Simulation summary

Within an optimally tuned hybrid (PBE-based), NaMoO3F (P21/m) is found to have a tuned share of exact exchange at short range of 22.0 % and a spread of the Wannier function that it's tuned on of 1.05 Å².
rhombohedral TiZrCa$_{2}$O$_{6}$ (R3) was studied in an optimally tuned hybrid (PBE-based), where its tuned share of exact exchange at short range equals 25.0 % and its spread of the Wannier function that it's tuned on equals 1.16 Å².
tetragonal HgTl$_{4}$I$_{2}$Br$_{4}$ (P4/mnc) was studied in an optimally tuned hybrid (PBE-based), where its tuned share of exact exchange at short range equals 38.5 % and its spread of the Wannier function that it's tuned on equals 2.38 Å².
Within an optimally tuned hybrid (PBE-based), trigonal Au$_{7}$P$_{10}$I (P-31m) is found to have a tuned share of exact exchange at short range of 32.4 % and a spread of the Wannier function that it's tuned on of 3.23 Å².
monoclinic ThTeO$_{5}$ (C2/c) was studied in an optimally tuned hybrid (PBE-based), where its tuned share of exact exchange at short range equals 27.1 % and its spread of the Wannier function that it's tuned on equals 0.94 Å².
tetragonal potassium dihydrogen arsenate was studied in an optimally tuned hybrid (PBE-based), where its tuned share of exact exchange at short range equals 32.1 % and its spread of the Wannier function that it's tuned on equals 3.57 Å².
Ba2GaTaO6 (Fm-3m) was studied in an optimally tuned hybrid (PBE-based), where its tuned share of exact exchange at short range equals 23.4 % and its spread of the Wannier function that it's tuned on equals 1.46 Å².
RuPSe (P21/c) was studied in an optimally tuned hybrid (PBE-based), where its tuned share of exact exchange at short range equals 6.4 % and its spread of the Wannier function that it's tuned on equals 2.28 Å².
Sr2LuIn3O8 (Pmn21) was studied in an optimally tuned hybrid (PBE-based), where its tuned share of exact exchange at short range equals 24.6 % and its spread of the Wannier function that it's tuned on equals 1.17 Å².
orthorhombic Pb$_{3}$MgNb$_{2}$O$_{9}$ (lead magnesium niobate) (Cmmm) was studied in an optimally tuned hybrid (PBE-based), where its tuned share of exact exchange at short range equals 21.6 % and its spread of the Wannier function that it's tuned on equals 1.37 Å².
Within an optimally tuned hybrid (PBE-based), rhombohedral MoTiK$_{2}$O$_{6}$ (R3m) is found to have a tuned share of exact exchange at short range of 20.4 % and a spread of the Wannier function that it's tuned on of 1.24 Å².
Within an optimally tuned hybrid (PBE-based), CaLa3ON3 (R3m) is found to have a tuned share of exact exchange at short range of 14.6 % and a spread of the Wannier function that it's tuned on of 2.46 Å².